Simulation summary

* YTa3N6 (P21/m): r²SCAN volume of the unit cell (Z = 2) 227.8 Å³
* Pb2 Se1 Sn2 Te3 (Pm): rev-vdW-DF2 volume of the unit cell 257.2 Å³, number of formula units Z 1
* Fe1 Te1 (Fm-3m): OFR2 (remark: not the ground state) volume of the unit cell 159.7 Å³, number of atoms in the cell 8, volume per atom 19.96 Å³
* Si4 Ta1 V1 (C2/m): PBEsol volume of the unit cell (12 atoms) 162.2 Å³
* Cs1 Pa1 Se3 (P6<sub>3</sub>/mmc): r2SCAN+rVV10 volume of the unit cell 357.2 Å³, number of formula units Z 2, volume per atom 35.72 Å³
* AuAg3Sn4 (C2/m): PBE volume of the unit cell (16 atoms) 388.0 Å³
* Ga1 Y1 Zn4 (Cmmm): PET-OMAD-S (machine-learned potential) volume of the unit cell 198.9 Å³, number of formula units Z 2, volume per atom 16.58 Å³
* Ge8 S1 Te7 (Pmmm): PBEsol volume of the unit cell 398.5 Å³, number of formula units Z 1, volume per atom 24.91 Å³
* ScSbSe2S (Pnma): r2SCAN+rVV10 volume of the unit cell (20 atoms) 504.8 Å³
* C1 Si1 (P3m1): PBE+D3(BJ) volume of the unit cell 104.3 Å³, number of formula units Z 5
* Be3 Mg3 Se1 Te5 (P3m1): r²SCAN volume of the unit cell (12 atoms) 321.9 Å³
* CaInAs (P-62m): PET-OMAD-S (machine-learned potential) volume of the unit cell (9 atoms) 220.8 Å³
* Hg1 Mg1 Te3 Zn1 (P3m1): MACE-MPA-0 (machine-learned potential) volume of the unit cell (Z = 1) 202.6 Å³
* Lu1 S2 Zr1 (R-3m): r²SCAN volume of the unit cell (hexagonal axes) 222.8 Å³, number of atoms in the cell 12
* Ba3 O1 Si1 (I4/mcm): HSE06 volume of the unit cell (Z = 4) 612.5 Å³
* HfIn2N2 (Pm): r2SCAN+D3(BJ) volume of the unit cell (Z = 2) 157.1 Å³
* tungstenite (WS<sub>2</sub>) (P6<sub>3</sub>/mmc): r2SCAN+rVV10 volume of the unit cell (Z = 2) 108.7 Å³
* Bi1 N2 Sc1 (C2/m): PBE volume of the unit cell 229.9 Å³, number of atoms in the cell 16
* ordered Mg<sub>0.5</sub>Cd<sub>0.5</sub>PtIn (P-4m2): BEEF-vdW volume of the unit cell 136.1 Å³, number of atoms in the cell 6, volume per atom 22.68 Å³
* Cu1 N2 Rb1 Ti1 (P-4m2): PET-OMAD-S (machine-learned potential) volume of the unit cell (Z = 1) 81.37 Å³, volume per atom 16.27 Å³
* KNa2SbI6 (P4/m): PBE volume of the unit cell (Z = 1) 474.2 Å³, volume per atom 47.42 Å³
* Heusler YAu2In (Fm-3m): PBEsol volume of the unit cell 326.4 Å³, number of atoms in the cell 16, volume per atom 20.40 Å³
* Si7 Sn1 (I-42m): PET-OMat-S (machine-learned potential) volume of the unit cell 351.7 Å³, number of formula units Z 2
* MnFeCl4 (R-3m): r2SCAN+U+rVV10 volume of the unit cell (hexagonal axes, Z = 3) 399.4 Å³
* Fe8 Ru1 Si8 W7 (F-43m): r²SCAN volume of the unit cell (Z = 4) 1332 Å³
* AgHgInTe3 (Cm): PBEsol volume of the unit cell (Z = 2) 402.7 Å³
* S3 Si1 (Pmma): r2SCAN+rVV10 volume of the unit cell (Z = 2) 184.2 Å³, volume per atom 23.03 Å³
* Al4 Co2 Cu1 Pt1 (R-3m): PET-OMat-S (machine-learned potential) volume of the unit cell (hexagonal axes) 307.2 Å³, number of atoms in the cell 24
* Hf1 Se2 (R-3m): r2SCAN+D3(BJ) volume of the unit cell (hexagonal axes) 231.4 Å³, number of formula units Z 3, volume per atom 25.71 Å³
* Ir5 Pt1 (Cmmm): HSE12s volume of the unit cell 168.7 Å³, number of atoms in the cell 12
* La1 Mg2 Sn2 (I4/mmm): r²SCAN volume of the unit cell (Z = 2) 267.5 Å³
* Ag1 Au1 O2 (C2/m): r2SCAN+rVV10 volume of the unit cell 228.6 Å³, number of atoms in the cell 16